Within GGA-PBEsol, 4H-Ge (biaxially strained by +2.4% in the (11-20) plane) is found to have a min. optical phonon freq. at Γ (imag. as negative) of 47.37 cm-1.
Within r²SCAN, Zr3N2 (R-3c) is found to have a mean interband ε″ (800–2500 nm) of 31.